Calculated properties

LiBrF4 in C2/c; r2SCAN shifted to the HSE06 gap; long-wavelength index of refraction: 1.66; high-frequency dielectric constant: 2.75; real part of the complex refractive index at 589 nm: 1.69; Δn (long-wavelength limit): 0.233; birefringence Δn at 589 nm: 0.250; Abbe's number: 33
Cs2SrUSe4 in P2/m; r2SCAN+rVV10 shifted to the HSE06 gap; long-wavelength index of refraction: 2.10; high-frequency dielectric constant: 4.43; real part of the complex refractive index at 589 nm: 2.20; Δn (long-wavelength limit): 0.103; birefringence Δn at 589 nm: 0.153; threshold energy for direct absorption of 1 per micrometer: 2.96 eV
Ca3GeSe4 in Pmm2; r2SCAN+rVV10 shifted to the HSE06 gap; long-wavelength index of refraction: 2.79; high-frequency dielectric constant: 7.81; real part of the complex refractive index at 589 nm: 3.09; Δn (long-wavelength limit): 0.330; birefringence Δn at 589 nm: 0.543; threshold energy for direct absorption of 1 per micrometer: 1.51 eV
Ag2CdZnF8 in P-1; r2SCAN shifted to the HSE06 gap; long-wavelength index of refraction: 1.74; high-frequency dielectric constant: 3.03; real part of the complex refractive index at 589 nm: 1.85; Δn (long-wavelength limit): 0.271; birefringence Δn at 589 nm: 0.398; Abbe's number: 5.5